Calculated properties

When tetragonal MgBeSe2 [No. 122] is calculated with HSE06, the high-frequency dielectric constant ε∞ is 4.95, the optical index n is 2.22, the birefringence Δn is 0.007, the normal-incidence reflectivity from ε∞ is 0.144 and the αel is 11.6 Å³ per formula unit.

We ran r2SCAN on Ta3SiN [Cmcm] and found that its Drude plasma frequency is 3.83 eV, its Fermi velocity vF (rms) is 4.95 ×10⁵ m/s, its interconnect figure of merit ρλ is 17.8 ×10⁻¹⁶ Ω m², its lowest plasma frequency ωp is 2.56 eV, its ωp,max is 5.14 eV and its electrical resistivity times electron mean free path (ρ·λ) for transport along the best axis is 10.8 ×10⁻¹⁶ Ω m².

We ran r2SCAN with HSE06 band edges on a F monovacancy in hexagonal SrZr6O2F22 [No. 186] (site 2a at 0 0 0.31) (remark: The perfect crystal gains by a distortion that a defect or a carrier set off in another calculation, so it is probably unstable at 0 K, and these numbers are for the undistorted form; Its formation energy is below zero at every Fermi level, so either the crystal takes up this defect in bulk, or a competing phase that would limit it isn't listed) and found that its photoluminescence linewidth at 300 K for recombination of a valence-band hole with the defect in charge state 0 is 0.77 eV.

When the (0001) surface of trigonal PbGeTeO6 [No. 149] is calculated with r2SCAN+rVV10, the surface ionisation potential from a semi-local functional is 5.48 eV and the surface electron affinity (semilocal DFT) is 2.83 eV.

When tetragonal GaRuO4 [No. 113] is calculated with r2SCAN, the V/N is 10.3 Å3/atom.

We ran r2SCAN on the (100) surface of triclinic Y9Fe4Ni2 [No. 2] and found that its work function φ is 3.19 eV.

We ran r2SCAN on the (111) surface of Heusler Fe2TiSn [No. 225] (terminated by half a plane of Sn over Fe) and found that its work function φ is 4.47 eV.

When Yb2Cl3 [C2/m] is calculated with r2SCAN+rVV10, the crystal binding energy relative to isolated atoms is 4.00 eV per atom, the crystallographic density Dx is 5.48 g/cm³ and the ΔHf (incl. SOC) is -2.284 eV per atom.

When Ge on S's site in β-GeS2 [P21/c] (site 4e at 0.33 0.03 0.8) is calculated with HSE06, the transition level ε(0/2+) measured from the VBM is 1.02 eV, the transition level ε(0/2+) measured down from the CBM is 2.45 eV, the transition level ε(1-/0) measured from the VBM is 2.33 eV, the transition level ε(1-/0) measured down from the CBM is 1.14 eV, the transition level ε(2-/1-) measured from the VBM is 2.44 eV and the transition level ε(2-/1-) measured down from the CBM is 1.03 eV.

When monoclinic RuO4 [No. 15] is calculated with B1WC, the computed E_gap is 3.56 eV.

When P-3m1 MgI2(0001) on F-43m BeTe(110) is calculated with r2SCAN+rVV10 with HSE06 band edges, the VBO (MgI2 relative to BeTe) is -1.28 eV and the CBO (MgI2 relative to BeTe) is 0.474 eV.

We ran r2SCAN on WPdPt2 [P4/mmm] and found that its average Bader volume of W is 12.7 Å3, its average Bader volume of Pd is 14.9 Å3 and its average Bader volume of Pt is 16.6 Å3.